r2SCAN meta-GGA gives LiCu3 (No. 221) an elastic constant C44 of 66.18 GPa, a Poisson's ratio (Hill average) of 0.335, a longitudinal speed of sound in a polycrystal of 4.798 km/s, a transverse speed of sound in a polycrystal of 2.391 km/s and an elastic Debye temperature of 351.8 K.
r2SCAN meta-GGA gives Pt9CuIn2 (No. 123) an absorption of a small sphere in water (400 to 700 nm) of 14 μm²/μm³ and an absorption of a small sphere in water (700 to 1350 nm) of 4.2 μm²/μm³.